Simulation summary

DFT (r2SCAN) run on MoMnRh2 (I4/mmm) finished: mean imaginary part of the interband dielectric function from 800 to 2500 nm = 47
r²SCAN+rVV10 run on amorphous In76Ga18Zn6 oxide (remark: a learned potential made the glass; this method failed its lab check; its conductivities tend to be low) finished: kAF (T = 300 K) = 0.772 W m⁻¹ K⁻¹, thermal diffusivity (300 K) = 0.309 mm²/s
DFT (r2SCAN) run on tetragonal ZnCo2Y5 (I4/mcm) finished: enthalpy of formation = -0.1 eV per atom
DFT (r2SCAN) run on tetragonal AuCuPd2 (P4/mmm) finished: D(EF) with spin-orbit interaction = 0.62 per eV per atom
DFT (r2SCAN) run on tetragonal InAu4Y5 (P4/mmm) finished: lightness in the CIE L*a*b* color space = 73, color coordinate a* = 3, yellowness (b*) = 4, C* = 5
DFT (r2SCAN) run on hexagonal Mn5Si3 finished: unscreened Drude plasma frequency ħω_p = 3.36 eV, unscreened plasma energy (minimum over polarisation directions) = 3.01 eV, position of the lowest plasmon resonance = 19.92 eV, solar energy absorption of an opaque layer = 46 %, luminous transmittance of a 10 nm thick film = 25 %, hyperbolic spectral bandwidth Δ(ħω) = 0.00 eV
PET-OMAD-S (machine-learned potential) run on orthorhombic In3Ag6Nb2Ta (Cmmm) (remark: doubtful: the cell isn't fully relaxed) finished: lowest q = 0 optical phonon frequency ν_opt (minus sign if imaginary) = 58.53 cm-1
r²SCAN with HSE06 band edges run on orthorhombic AgNa3O2 (Ibam), H(i) center finished: zero-phonon line (ZPL) for hole capture at q = 0 = 1.44 eV, lattice reorganization energy λ (h⁺ capture, initial q = 0) = 0.82 eV, mean phonon energy of the q → q + 1 hole-capture transition with q = 0 = 52 meV, S (Huang–Rhys, lower bound) for h⁺ capture at q = 0 = 15.7, classical activation barrier to radiationless hole capture at a centre of charge 0 = 0.12 eV, vertical emission energy for radiative hole capture by the 0 state = 0.62 eV
DFT (r2SCAN) run on orthorhombic HgTa2Hf2Si (F222) finished: net magnetic moment μ = 0.0 μ_B/atom
r²SCAN+rVV10 run on cubic lanthanum hexaboride (111)/orthorhombic lanthanum yttrium oxide (110) stack (remark: this method failed a lab check: work of separation) finished: ideal work of separation = 1.64 J m⁻²
DFT (r2SCAN) run on monoclinic CuGdS2 (P21/c), at 300 K finished: a-axis lattice thermal conductivity = 1.8 W m⁻¹ K⁻¹, κph ∥ b = 2.1 W m⁻¹ K⁻¹, lattice thermal conductivity along [001] = 1.8 W m⁻¹ K⁻¹
r²SCAN+rVV10 run on tetragonal ordered CaTe0.2Se0.8 (I4/m) finished: valence-band hole effective mass within the ab plane = 0.69 m0, mh* along c = 0.83 m0
DFT (r2SCAN) run on tetragonal ZnPdHf2 (P4/mmm) finished: ε″ (interband, 0.5 eV) = 45, ε″ (interband, 0.75 eV) = 36, ε″ (interband, 1 eV) = 37, ε″ (interband, 1.25 eV) = 30, ε″ (interband, 1.5 eV) = 27, ε″ (interband, 2 eV) = 20
sX-LDA run on L12 Rh3Sc, on the lattice of TaRh3 finished: N(E) within ~0.2 eV of EF = 0.528 states/eV per atom, Fermi-surface average of vF = 6.781 10⁵ m/s
MACE-MPA-0 (machine-learned potential) run on tetragonal Al4Nb2Y (I4/mmm) finished: lowest q = 0 optical phonon frequency ν_opt (minus sign if imaginary) = 95.94 cm-1
r²SCAN shifted to the HSE06 gap run on triclinic W2UNa2O10 (P-1) finished: zero-frequency electronic refractive index = 1.98, ε∞ = 3.93, 589 nm refractive index = 2.03, Δn(λ → ∞) = 0.094, birefringence Δn at 589 nm = 0.102, Abbe number Vd = 29
r²SCAN+rVV10 run on monoclinic Sb2Se (P21/m) finished: D(EF) with spin-orbit interaction = 0.05 per eV per atom
r²SCAN+rVV10 run on Hg4Te3S (P-4m2) finished: ε″ (interband, 3 eV) = 8.1, ε″ (interband, 5 eV) = 8.1
DFT-PBEsol run on NaBaAgGeSe4 (I-4) finished: calculated band-gap energy = 1.0 eV
r²SCAN+U run on trigonal IrNiCs2O6 (P-3m1) finished: E_above_hull = 66 meV/atom, ρ_calc = 5.77 g/cm³, spin-orbit-corrected formation energy per atom = -1.160 eV per atom
r²SCAN+U+rVV10 run on monoclinic C4H8CrO5 (C2/c) finished: E_above_hull = 135 meV/atom, ρ_calc = 1.86 g/cm³
DFT (r2SCAN) run on Na4Np3PuS8 (R-3m) finished: me* (∥ ab) = 3.8 m0
hybrid DFT (HSE06) run on ordered Hf0.5Zr0.5O2 (Pc), nearest-neighbor Y(Zr)–Y(Zr) pair, an ordered alloy (remark: the host may rearrange around Y_Zr–Y_Zr(+1); the host may rearrange around Y_Zr(+1)) finished: association energy (positive means attraction) for Fermi level at the host's own trapped hole's level = 0.82 eV
DFT-PBEsol run on monoclinic NiCo3Ru2 (Pm), B(i)^{0} center, 36-atom cell, from the pure elements finished: formation enthalpy = 0.6 eV